First-principles data

Q: What does r²SCAN+rVV10 with HSE06 band edges give for a magnesium monovacancy in ordered MgSnAs1.5P0.5 (C2, No. 5) (in the growth that favours it most)?
A: The ΔHf (EF = E_VBM + Eg/2) is 2.28 eV.

Q: What does r²SCAN+rVV10 with HSE06 band edges give for a substitutional vanadium impurity at the zinc site in Cu2ZnGeTe3S (Cm, No. 8) (in the growth that favours it most)?
A: The ΔHf (EF = E_VBM + Eg/2) is 1.19 eV.

Task: estimate the r²SCAN with HSE06 band edges result for P on Si's site in Cu2ZnSiSe2S2 (C2) (in the growth that favours it most).
Answer: ΔHf (EF = E_VBM + Eg/2) 2.32 eV

Q: What does r²SCAN+rVV10 with HSE06 band edges give for S vacancy in BaZnSnS4 (Fdd2) (site 16b at 0.13 0.46 0.88, in the growth that favours it most) (remark: further charges may be stable)?
A: The ΔHf (EF = E_VBM + Eg/2) is 1.08 eV.

Q: What does r²SCAN+rVV10 with HSE06 band edges give for Al on Sn's site in BaAg2SnSeS3 (P1) (in the growth that favours it most)?
A: The ΔHf (EF = E_VBM + Eg/2) is -0.31 eV.

Task: estimate the r²SCAN with HSE06 band edges result for a substitutional fluorine impurity at the sulfur site in ordered Cd0.8Zn0.2S (R3m, No. 160) (site 3a at 0 0 0.65, in the growth that favours it most) (remark: further charges may be stable).
Answer: ΔHf (EF = E_VBM + Eg/2) 0.37 eV

Q: What does r²SCAN with HSE06 band edges give for an aluminum monovacancy in ordered Sr2.5Ca0.5AlO4F (Fmm2, No. 42) (in the growth that favours it most)?
A: The ΔHf (EF = E_VBM + Eg/2) is 0.97 eV.

Task: estimate the r²SCAN with HSE06 band edges result for a scandium monovacancy in YScO2Se (P21/m, No. 11) (in the growth that favours it most).
Answer: ΔHf (EF = E_VBM + Eg/2) 2.35 eV